Computed values

According to GGA-PBEsol, Sn$_{4}$Ge$_{7}$Si (P3m1) has a unit cell volume (Z = 1) of 316.2 Å³.
According to r²SCAN, Sr$_{3}$Ga$_{2}$Ge$_{4}$ (P31m) has a cell volume V of 226.3 Å³, a number of atoms in the cell of 9 and a volume per atom of 25.14 Å³.
According to PET-OMat-S (machine-learned potential), AuSnTeSe (R3m) has a unit-cell volume (hexagonal axes, 12 atoms) of 308.0 Å³.
According to r²SCAN, Y3ZnN (Pnma) has a cell volume V (Z = 4) of 425.2 Å³.
At the GGA-PBEsol level, PbAl (R-3m) shows a unit cell volume (hexagonal axes, Z = 3) of 147.1 Å³.
According to r²SCAN, Dy2PdGeO6 (Imma) has a conventional cell volume (40 atoms) of 494.8 Å³ and a volume per atom of 12.37 Å³.
At the GGA-PBEsol level, 2H-YCuO$_{2}$ (P6$_{3}$/mmc) shows a volume of the conventional unit cell (Z = 2) of 120.5 Å³.
At the GGA-PBEsol level, CoNiB$_{2}$ (Amm2) shows a cell volume (8 atoms) of 61.60 Å³ and a volume per atom of 7.700 Å³.